First-principles data

[r²SCAN with HSE06 band edges] alpha-Si3N4 (P31c), H on N's site, site 2a at 0 0 0.29, in the growth that favours it most (remark: further charges may be stable): formation energy (EF = Eg/2) = 3.81 eV
[r²SCAN+rVV10 with HSE06 band edges] SrZn2P2(0001) with an Au(100) overlayer (remark: this method failed a lab check: a barrier's change between two metals on one substrate): electron Schottky barrier = 0.82 eV, hole Schottky barrier = 0.62 eV
[r2SCAN] ZrCo6P4 (P-6m2), +2.4% biaxial strain in the (10-10) plane, other dimensions held: average nearest-neighbor distance ⟨dNN⟩ = 2.255 Å, shortest bond length from P to its first coordination sphere = 2.170 Å, maximum first-shell P–neighbour separation r_max = 2.379 Å
[r2SCAN] monoclinic Cu10Hg3Zn2Sn5S20 (C2), (20-1)-oriented surface, CuS (out of CuS2) termination above Sn, CuS2 and Hg: WF = 5.43 eV